DFT results

formula	symmetry	method	result
KBiO2	C2/c	r2SCAN meta-GGA	distance between the nearest bismuth and oxygen atoms 2.09 angstrom; distance between the nearest potassium and oxygen atoms 2.70 angstrom
K5AtO6	C2/m	r2SCAN meta-GGA	distance between the nearest astatine and oxygen atoms 2.02 angstrom; distance between the nearest potassium and oxygen atoms 2.64 angstrom
CaPt2In7	I4/mmm	r2SCAN meta-GGA	distance between the nearest platinum and indium atoms 2.75 angstrom; In–In nearest-neighbor distance 3.12 angstrom; distance between the nearest calcium and indium atoms 3.26 angstrom
NbNiRuCu	Pmmm	r2SCAN meta-GGA	distance between the nearest niobium and ruthenium atoms 2.58 angstrom; distance between the nearest nickel and copper atoms 2.58 angstrom
TlAgCd2Cl8	P2/m	r2SCAN+rVV10	distance between the nearest cadmium and chlorine atoms 2.57 angstrom; distance between the nearest thallium and chlorine atoms 2.57 angstrom; distance between the nearest silver and chlorine atoms 2.68 angstrom
Ni2SnAs	Pmmn	r2SCAN meta-GGA	distance between the nearest nickel and arsenic atoms 2.38 angstrom; distance between the nearest nickel and tin atoms 2.62 angstrom
Nb3PtC	Cmcm	r2SCAN meta-GGA	distance between the nearest niobium and carbon atoms 2.17 angstrom; distance between the nearest niobium and platinum atoms 2.75 angstrom
Mg2Pd3Sn	R-3m	r2SCAN meta-GGA	distance between the nearest palladium and tin atoms 2.60 angstrom; distance between the nearest magnesium and palladium atoms 3.02 angstrom